We ran LDA (VWN) on Mg incorporated on the Sc sublattice in cubic ScCu₅ (F-43m) (doped with 25% magnesium) and found that its density of states within about 0.4 eV of the Fermi level is 0.492 states/eV per atom.
We ran LDA on famatinite Cu3SbS4 (I-42m) and found that its density of states within about 0.4 eV of the Fermi level is 0.251 states/eV per atom.
We ran LDA on Sr2Zn2InGa5 (C2) and found that its density of states within about 0.4 eV of the Fermi level is 0.329 states/eV per atom.
When a neutral H interstitial in Zr5Ag (P4/mmm) (24-atom cell) is calculated with PBEsol, the density of states within about 0.4 eV of the Fermi level is 1.011 states/eV per atom.